lithium strontium aluminum fluoride (space group P-31c) | B3LYP | bulk modulus B 61 GPa
Na2SiO2(OH)2·4H2O (space group P-1), magnesium replacing sodium (Mg_{Na}), Wyckoff position 2i (0.13, 0.31, 0.16), at the chemical potential limit that most favours the defect | r²SCAN+rVV10 with HSE06 band edges (remark: further charges may be stable) | defect formation enthalpy with the Fermi energy at midgap 1.11 eV
MoPt6Ga (space group P4/mmm) | r2SCAN | absolute value of the spin moment μS at the Mo site (SOC included) 0.91 μ_B | net μ_spin (SOC) 1.18 μB per formula unit
Cs5P2I2 (space group Cmce) | r²SCAN+rVV10 | E_hull 26 meV/atom | atomization energy per atom 2.61 eV per atom | mass per unit volume 4.12 g/cc | formation energy with SOC -1.061 eV per atom
CaSnS2F (space group P4/nmm) | r²SCAN+rVV10 (remark: without LO-TO splitting) | highest optical phonon frequency at Γ 415 cm⁻¹
CsSc3Te5 (space group P2_1/m) | r²SCAN+rVV10 | formation energy E_f of the most favorable swap defect between two different elements 3.36 eV
Ba2Ta2O7 (space group Imma) | r2SCAN | formation energy -3.25 eV per atom
C6H6Br2O3 (space group C2/c) | r²SCAN+rVV10 | E_hull 215 meV/atom | atomization energy per atom 4.62 eV per atom | mass per unit volume 2.34 g/cc
Sr2SnBi2 (space group Immm) | r²SCAN+rVV10 | median-to-maximum ratio of the plasma frequencies along the three principal axes 0.67 | flat-surface solar absorptance 51 % | luminous transmittance in daylight (10 nm film) 35 % | plasmonic FOM (−Re ε/Im ε) at 1550 nm 0.03 | reflectivity at 1550 nm 48 % | polarization-dependent reflectance difference (1550 nm) 43 points
scandium triiodide (space group R-3), hole transport | r²SCAN + SOC | peak relaxation-time-normalized power factor at 300 K 8.1 ×10¹⁰ W/(m K² s) | peak relaxation-time-normalized power factor at 600 K 20 ×10¹⁰ W/(m K² s) | peak relaxation-time-normalized power factor at 900 K 28 ×10¹⁰ W/(m K² s)
BaPaMoO6 (space group P-31c) | r2SCAN | conduction-band effective mass 2.30 m₀
NiSi2 on AlGaAs2(001) | r2SCAN | interface energy E_int 0.365 J/m²
I4_1/amd TiO2(112) covered by P-43m Cu3VS4(100) | r²SCAN+rVV10 | shortest film–substrate distance 1.87 Å
Ta9VO25 (space group I-4) | r2SCAN | electron Fröhlich parameter αe 5.61 | effective LO phonon energy ħω_LO 71 meV
Y6ZnGa2 (space group Immm) | r2SCAN | first-neighbor distance r(Ga–Ga) 2.51 Å | nearest-neighbour bond length d(Y–Ga) 2.88 Å | nearest-neighbour bond length d(Y–Zn) 3.13 Å
MgSc2O (space group R-3m) | optB86b-vdW | average DOS within approximately ±0.2 eV of the Fermi level 0.632 states/eV per atom | mean carrier speed at the Fermi energy 2.591 10⁵ m/s
NbNi4Al (space group F-43m) | HSE06 | bulk modulus B 210 GPa
ScAgZnAl (space group F-43m), +3% biaxial strain in the (001) plane | OFR2 | mean carrier speed at the Fermi energy 7.420 10⁵ m/s | total energy per atom referenced to zero strain 7.788 meV/atom | average in-plane stress (tensile positive) 2.799 GPa
AuNb2S6 (space group C2/m) | r²SCAN+rVV10 | N(EF) with SOC 0.22 per eV per atom
Co5Pt (space group P-62m) | r2SCAN | absolute value of the spin moment μS at the Co site (SOC included) 1.95 μ_B | absolute value of the spin moment μS at the Pt site (SOC included) 0.38 μ_B | net μ_spin (SOC) 9.40 μB per formula unit
MnAl3, (100) film, about 9 Å thick, with Zn for the outermost Al | PBEsol | average DOS within approximately ±0.2 eV of the Fermi level 0.518 states/eV per atom | spin polarisation in the vicinity of the Fermi level -14.94 % | largest local magnetic moment (spin contribution) 3.168 μ_B
RbAcSnS4 (space group P2_1/m) | r²SCAN+rVV10 (remark: elastically unstable) | mass per unit volume 4.43 g/cc
PtCuIn (space group P4/nmm) | r2SCAN | reflectance at 450 nm 54 % | reflectance at 550 nm 65 % | reflectance at 633 nm 74 % | reflectance at 650 nm 76 %
sodium yttrium borohydride (space group Cmcm), hole transport | r²SCAN + SOC | thermoelectric power at 300 K and a carrier density of 1e+18 cm⁻³ 750 μV/K | thermoelectric power at 300 K and a carrier density of 1e+19 cm⁻³ 551 μV/K | thermoelectric power at 300 K and a carrier density of 1e+20 cm⁻³ 353 μV/K | thermoelectric power at 300 K and a carrier density of 1e+21 cm⁻³ 152 μV/K